First-principles data

compound  space group  method  lowest direct bandgap of the r²SCAN bands used as model input [eV]
CuHg₂BS₄  I4̄  r2SCAN  0.48